the HfMoSi(101) surface (Pnma) was studied in r2SCAN meta-GGA (remark: on (101)), where its energy barrier for dissociating gaseous N$_{2}$ on the surface (r²SCAN) equals 0.00 eV.

the TaNi$_{12}$CuZn$_{2}$(111) surface (I4/mmm) was studied in r2SCAN meta-GGA (remark: on (111), next to Ni and Ta), where its energy barrier for dissociating gaseous N$_{2}$ on the surface (r²SCAN) equals 0.69 eV, its ΔE‡_diss(N$_{2}$*, r²SCAN) equals 1.43 eV, its r2SCAN saddle-point energy for N$_{2}$ dissociation equals 0.69 eV and its DFT-r2SCAN energy of side-by-side N$_{2}$ dissociation products equals 0.58 eV.